First-principles data

Q: What does GGA-PBE give for MnSe in I-4m2?
A: The unit-cell volume is 97.99 Å³ and the number of formula units Z is 2.

Q: What does r²SCAN give for ScZrIrZn in F-43m?
A: The unit cell volume (16 atoms) is 284.2 Å³.

Task: estimate the optB88-vdW result for Sn4TiS4Se6 in P3m1.
Answer: volume of the conventional unit cell 370.4 Å³ and number of atoms in the cell 15

Task: estimate the GGA-PBEsol result for Sc2S2Se in Immm.
Answer: cell volume 219.7 Å³ and number of formula units Z 2

Task: estimate the GGA-PBE result for TiSi2O6 in C2.
Answer: unit cell volume 275.9 Å³ and number of formula units Z 2

Q: What does PET-OMat-S (machine-learned potential) give for Al4N3P in Cm?
A: The unit cell volume is 205.6 Å³ and the number of atoms in the cell is 16.

Q: What does PET-OMAD-S (machine-learned potential) give for Y2ScAu2 in P4/mbm?
A: The unit-cell volume (Z = 2) is 232.0 Å³.

Q: What does GGA-PBE give for Rb5Mn6Sb4As2 in I4/mmm?
A: The conventional cell volume (34 atoms) is 1127 Å³.

Q: What does r²SCAN give for Ra2ScNbO6 in P4mm?
A: The conventional cell volume (10 atoms) is 146.1 Å³ and the volume per atom is 14.61 Å³.

Task: estimate the r2SCAN+rVV10 result for C14H10CdN6Zn in Cccm.
Answer: cell volume V 1754 Å³ and number of formula units Z 4

Task: estimate the HSE result for ordered Zn0.5Cd0.5InGaSe2Te2 in C2.
Answer: volume of the conventional unit cell (28 atoms) 855.4 Å³

Q: What does r2SCAN+U give for Mg3Ni3MnO8 in R-3m?
A: The unit cell volume (hexagonal axes) is 437.0 Å³, the number of formula units Z is 3 and the volume per atom is 9.710 Å³.

Q: What does LDA give for C44H34N2S6 in P-1?
A: The unit-cell volume (Z = 1) is 792.7 Å³.

Task: estimate the PET-OMat-S (machine-learned potential) result for Ni4AgCoSn2 in R3m.
Answer: volume of the conventional unit cell (hexagonal axes, 24 atoms) 336.4 Å³

Task: estimate the PET-MAD-S 1.6 (machine-learned potential) result for CsBrF6 in R-3m.
Answer: conventional cell volume (hexagonal axes) 440.8 Å³, number of formula units Z 3 and volume per atom 18.37 Å³

Task: estimate the r²SCAN result for Na2Be3S4 in P-4m2.
Answer: unit cell volume (9 atoms) 142.2 Å³ and volume per atom 15.80 Å³